DFT results

formula  method  dγ_SF/dc [mJ/m² per at.%]  solute-free stacking fault energy [mJ/m²]  ΔV per solute atom [Å^3]
Ru in the Cu matrix  DFT-r2SCAN  1.537  51.074  3.059